Calculated properties

With r²SCAN, we obtain for Sc2Ni2Sn in Cmmm a volume of the unit cell (10 atoms) of 173.2 Å³ and a volume per atom of 17.32 Å³. Calculations on NbPd₃ in No. 69 with HISS yield a volume of the unit cell of 240.5 Å³, a number of formula units Z of 4 and a volume per atom of 15.03 Å³. With GGA-PBEsol, we obtain for Li₄NH in No. 88 a volume of the unit cell (Z = 4) of 227.1 Å³. Calculations on Ta₃NbAs₄O₄ in No. 1 with MACE-MPA-0 (machine-learned potential) yield a volume of the unit cell of 192.1 Å³, a number of formula units Z of 1 and a volume per atom of 16.01 Å³. With PET-MAD-S 1.6+D3(BJ) (machine-learned potential), we obtain for Cs₂Ca₂Cl₃Br₃ in No. 25 a volume of the unit cell of 337.0 Å³ and a number of atoms in the cell of 10. Calculations on Fe₂Te₃ in No. 148 with BEEF-vdW yield a volume of the unit cell (hexagonal axes) of 652.3 Å³ and a number of formula units Z of 6. Calculations on In₄AlP₅ in No. 160 with HISS yield a volume of the unit cell (hexagonal axes) of 725.1 Å³ and a number of formula units Z of 3. Calculations on GaIn₃P₃Sb in No. 8 with GGA-PBEsol yield a volume of the unit cell (16 atoms) of 417.2 Å³ and a volume per atom of 26.07 Å³. With MACE-MPA-0 (machine-learned potential), we obtain for ZrSiGe₂O₈ in No. 2 a volume of the unit cell of 120.8 Å³ and a number of formula units Z of 1. With PET-OMat-S (machine-learned potential), we obtain for InAl₂P₃ in No. 156 a volume of the unit cell (Z = 1) of 135.6 Å³ and a volume per atom of 22.60 Å³. Calculations on RbU₂O₆ in No. 99 with r2SCAN+U yield a volume of the unit cell of 153.9 Å³ and a number of atoms in the cell of 9. With GGA-PBEsol, we obtain for LiMgRh₈Zn₂Ga₄ in No. 139 a volume of the unit cell of 422.6 Å³, a number of atoms in the cell of 32 and a volume per atom of 13.21 Å³. With r2SCANh, we obtain for GaIrWO6 in P42nm a volume of the unit cell (18 atoms) of 189.4 Å³. With PET-OMat-S (machine-learned potential), we obtain for Cs₂PdSe₂ in No. 71 a volume of the unit cell (10 atoms) of 334.7 Å³ and a volume per atom of 33.47 Å³. Calculations on K2MgTe2 in Ibam with r²SCAN yield a volume of the unit cell of 757.0 Å³ and a number of atoms in the cell of 20. With r²SCAN, we obtain for WNi₈Ir₂ in No. 2 a volume of the unit cell of 127.5 Å³ and a number of formula units Z of 1.